DFT results

With hybrid DFT (HSE06), we obtain for rhombohedral C$_{2}$NdPa (space group R$\bar{3}$m) a density of 9.46 g/cm³ and an energy above competing phases of 28 meV/atom. With DFT (r2SCAN), we obtain for tetragonal Fe$_{3}$PtRh$_{2}$ (space group P4/mmm) a shear modulus of 92.1 GPa, a Young's modulus of 242 GPa, a Poisson ratio of 0.31, a density of 11.7 g/cm³, a hydrostatic bulk modulus of 213 GPa and a universal anisotropy index of 1.5. With DFT (r2SCAN), we obtain for tetragonal BiInPt$_{2}$Ti$_{2}$ (space group I$\bar{4}$2d) a rms displacement along one axis at 0 K (Ti) of 0.042 Å, a rms displacement along one axis at 0 K (Pt) of 0.030 Å, a rms displacement along one axis at 0 K (In) of 0.035 Å and a rms displacement along one axis at 0 K (Bi) of 0.030 Å. Calculations on monoclinic CaPtSi (space group P2$_{1}$/c) with DFT (r2SCAN) yield an elastic constant (C11) of 117 GPa, an elastic constant (C12) of 22.0 GPa, an elastic constant (C13) of 48.2 GPa, an elastic constant (C22) of 90.0 GPa, an elastic constant (C23) of 68.0 GPa and an elastic constant (C33) of 136 GPa. Calculations on monoclinic GeN$_{2}$OSi (space group Cm) with AFQMC on cohesion (with the RPA's size correction) yield a cohesive energy by AFQMC of 5.50 eV per atom and a share of the cohesive energy that comes from correlation of 39 %. With DFT (r2SCAN), we obtain for Al7P3As2Sb2 (space group R3m) a lowest optical phonon at the zone centre (negative if imaginary) of 39.57 cm⁻¹, a mean lattice thermal conductivity at 300 K of 28.15 W/(m K), a lattice thermal conductivity across the c axis at 300 K of 34.71 W/(m K) and a mean lattice thermal conductivity at 300 K with a single isotope of each element of 28.36 W/(m K). With DFT (r2SCAN), we obtain for tetragonal CuMg$_{2}$Sc$_{2}$ (space group I4/mmm) (-1% uniaxial strain along [100]) a lowest optical phonon at the zone centre (negative if imaginary) of 123.9 cm⁻¹. With HSE06+SOC, we obtain for orthorhombic La$_{2}$S$_{5}$Sn (space group Pbam) a undoped conductivity over relaxation time (c, 300 K) of 1.8e-05 ×10¹⁸ per Ω m s, a undoped conductivity over relaxation time (c, 600 K) of 0.017 ×10¹⁸ per Ω m s and a undoped conductivity over relaxation time (c, 900 K) of 0.21 ×10¹⁸ per Ω m s.